Simulation summary

rhombohedral As$_{2}$Ga$_{2}$AlSb$_{5}$ (#160) by DFT-LDA => volume of the unit cell (hexagonal axes) 896.6 Å³, number of formula units Z 3
orthorhombic magnesium tin nitride (#33) by hybrid DFT (HSE06) => volume of the conventional unit cell (Z = 4) 221.3 Å³, volume per atom 13.83 Å³
orthorhombic scandium orthotantalate (#65) by r2SCAN+U => unit cell volume (Z = 2) 142.4 Å³
monoclinic YNbSe$_{4}$ (#15) by DFT (PBEsol) => unit-cell volume 570.8 Å³, number of formula units Z 4
tetragonal Sr$_{5}$Ga$_{2}$Bi (#140) by r2SCAN+rVV10 => volume of the conventional unit cell 1128 Å³, number of atoms in the cell 32
orthorhombic TiMoB$_{2}$ (#38) by DFT (r2SCAN) => unit-cell volume (Z = 2) 82.00 Å³, volume per atom 10.25 Å³
tetragonal Cu$_{3}$Al$_{2}$Se$_{4}$Br (#119) by HSE06+D3 => cell volume 424.4 Å³, number of formula units Z 2
monoclinic BiSbSTe$_{2}$ (#12) by r2SCAN+D3(BJ) => unit cell volume (Z = 4) 623.9 Å³
SiTe (Imma) by rev-vdW-DF2 => unit cell volume (8 atoms) 248.7 Å³
trigonal PdAuSb$_{2}$ (#164) by mBEEF => unit cell volume (Z = 1) 85.89 Å³, volume per atom 21.47 Å³
cubic ScIn$_{3}$N$_{4}$ (#221) by PET-OMAD-S (machine-learned potential) => unit-cell volume 98.15 Å³, number of formula units Z 1
rhombohedral Al$_{6}$TeO$_{12}$ (#148) by SevenNet-l3i5 (machine-learned potential) => unit cell volume (hexagonal axes) 531.6 Å³, number of atoms in the cell 57
TbTh3 (Pm-3m) by DFT (r2SCAN) => conventional cell volume (Z = 1) 128.3 Å³, volume per atom 32.08 Å³
trigonal InGa$_{2}$Sb$_{3}$ (#156) by DFT (PBE) => cell volume V (6 atoms) 193.0 Å³
tetragonal VMnRuAl (#99) by DFT (r2SCAN) => unit cell volume 54.20 Å³, number of atoms in the cell 4
tetragonal AgCuIn$_{4}$ (#97) by vdW-DF-C09 => unit cell volume 249.5 Å³, number of atoms in the cell 12
hexagonal Pd$_{3}$B (#182) by DFT (r2SCAN) => unit-cell volume 106.2 Å³, number of atoms in the cell 8
orthorhombic CsO$_{3}$Cl (#31) by DFT-LDA => cell volume V (10 atoms) 168.4 Å³
CrVO4-type indium orthovanadate by PBE+U => volume of the conventional unit cell (24 atoms) 340.1 Å³, volume per atom 14.17 Å³
monoclinic TlBiSnTe$_{3}$ (#11) by r2SCAN+rVV10 => volume of the unit cell 416.4 Å³, number of atoms in the cell 12
tetragonal Pa$_{2}$GaSb$_{3}$ (#115) by r2SCAN+rVV10 => unit cell volume 154.6 Å³, number of atoms in the cell 6, volume per atom 25.76 Å³
monoclinic AgPdAuSn$_{4}$ (#10) by DFT (PBEsol) => volume of the unit cell (14 atoms) 314.7 Å³, volume per atom 22.48 Å³
FeB (P-6m2) by DFT-LDA => conventional cell volume (Z = 1) 15.50 Å³, volume per atom 7.750 Å³
SrPd4In6 (I-42m) by DFT (PBEsol) => volume of the unit cell 483.9 Å³, number of atoms in the cell 22
rhombohedral silver(III) fluoride (#167) by DFT-LDA (remark: doubtful: it relaxed to a cell whose proportions differ from the given one's by over 8%) => cell volume V (hexagonal axes) 294.6 Å³, number of formula units Z 6, volume per atom 12.27 Å³
tetragonal CuHg$_{2}$GaSe$_{4}$ (#82) by PET-OMAD-S (machine-learned potential) => cell volume V (Z = 2) 397.2 Å³
Au2Cu4MgZn (C222) by OFR2 => unit-cell volume (16 atoms) 219.3 Å³
rhombohedral thallium bismuth disulfide (#166) by rev-vdW-DF2 => unit-cell volume (hexagonal axes) 325.0 Å³, number of formula units Z 3
ScMgIn6 (P4/mmm) by DFT (r2SCAN) => unit-cell volume (8 atoms) 187.1 Å³, volume per atom 23.39 Å³
tetragonal MgLuIn$_{3}$Tl$_{3}$ (#115) by PET-OMat-S (machine-learned potential) => cell volume (Z = 1) 209.6 Å³, volume per atom 26.20 Å³
cubic barium metatitanate (#221) by PET-OMat-S (machine-learned potential) => unit cell volume (Z = 1) 65.62 Å³, volume per atom 13.12 Å³
orthorhombic TiTa (#65) by PET-MAD-S 1.6 (machine-learned potential) (remark: doubtful: it relaxed to a cell whose proportions differ from the given one's by over 8%) => volume of the conventional unit cell (4 atoms) 70.56 Å³, volume per atom 17.64 Å³